We ran MACE-MPA-0+D3(BJ) (machine-learned potential) on HZO (HfZrO$_4$) (space group Cmmm, No. 65) and found that its energy relative to the I41/amd structure is -4.67 meV/atom.